Computed values

crystal  symmetry  functional  remark  result  measured
BaCaSi  P4/nmm  r2SCAN + SOC  The undoped crystal's own electrons and holes change the coefficient by 10 μV/K or more up to 10¹⁸ per cm³ at 300 K, up to 10²⁰ at 600 K and up to 10²⁰ at 900 K, and the second set's often at heavier doping and lower temperature too. Those values, of which some even have their sign reversed, hang on the gap, and on giving electrons and holes the same relaxation time. r2SCAN usually makes a gap too narrow. HSE06 gives these bands a gap of 0.44 eV  undoped conductivity over relaxation time (a, 300 K) 0.056 ×10¹⁸ per Ω m s; undoped conductivity over relaxation time (a, 600 K) 0.97 ×10¹⁸ per Ω m s; undoped conductivity over relaxation time (a, 900 K) 3.1 ×10¹⁸ per Ω m s; undoped conductivity over relaxation time (c, 300 K) 0.0071 ×10¹⁸ per Ω m s; undoped conductivity over relaxation time (c, 600 K) 0.14 ×10¹⁸ per Ω m s; undoped conductivity over relaxation time (c, 900 K) 0.46 ×10¹⁸ per Ω m s  -
F<sub>2</sub>Li<sub>5</sub>PSe<sub>4</sub>  Amm2  r2SCAN meta-GGA  -  energy above hull 70 meV/atom; cohesive energy 3.52 eV/atom; density 3.15 g/cm³  -
La<sub>2</sub>RhZn<sub>6</sub>  P-3m1  r2SCAN meta-GGA  -  permittivity at 633 nm (ε1) -5.5; permittivity at 633 nm (ε2) 21  -
BiCa<sub>2</sub>Na<sub>2</sub>Sb  P4mm  r2SCAN meta-GGA  -  energy of formation -0.79 eV/atom  -
Ca2NiTaO6  P21/m  r2SCAN+U  -  site moments (Ni) 1.28 μB  -
AuIn<sub>3</sub>La  I4mm  r2SCAN meta-GGA  -  plasma frequency 3.75 eV; rms Fermi velocity 6.92 ×10⁵ m/s; resistivity times mean free path 27.9 ×10⁻¹⁶ Ω m²; lowest plasma frequency 2.37 eV; highest plasma frequency 4.27 eV; resistivity times mean free path along best axis 22.6 ×10⁻¹⁶ Ω m²  -
Co<sub>4</sub>Si<sub>6</sub>Sr  I-42m  r2SCAN meta-GGA  -  plasma frequency 2.48 eV; rms Fermi velocity 2.97 ×10⁵ m/s; resistivity times mean free path 26.4 ×10⁻¹⁶ Ω m²; lowest plasma frequency 1.53 eV; highest plasma frequency 2.84 eV; resistivity times mean free path along best axis 20.8 ×10⁻¹⁶ Ω m²  -
Fe<sub>6</sub>O<sub>12</sub>W  R-3  HSE06 hybrid DFT  -  energy of formation -1.76 eV/atom  -
F<sub>8</sub>Ni<sub>2</sub>Sr  C2  r2SCAN+U  -  electron mass (at 7° from a) 2.3 m_e; electron mass (at 7° from the normal to the ab plane) 7.3 m_e; electron mass (along b) 8.5 m_e  -
amorphous Si<sub>0.37</sub>B<sub>0.35</sub>H<sub>0.28</sub> (ρ = 2.081 g/cm³)  -  r2SCAN+rVV10  a learned potential made the glass  harmonic heat capacity (500 K) 1.25 J/(g K); harmonic heat capacity (600 K) 1.34 J/(g K)  -
TlClO4  Pnma  r2SCAN meta-GGA  -  energy above hull 104 meV/atom; cohesive energy 2.79 eV/atom; density 5.04 g/cm³; formation energy with spin-orbit coupling -0.294 eV/atom  density 4.89 g/cm³ (orthorhombic), formation enthalpy -138 kJ/mol (orthorhombic, 298 K)
MgNSc<sub>3</sub>  Pm-3m  r2SCAN meta-GGA  -  mean phonon frequency (Sc) 202 cm-1; mean phonon frequency (Mg) 241 cm-1; mean phonon frequency (N) 395 cm-1  -